Calculated properties

Compound	Symmetry	Functional	Total magnetic moment per formula unit [μB]
Cs5RbPdTe2	I-4m2	PBE	0.00
Rb3YPu2Te6	C2/m	r²SCAN+rVV10	0.00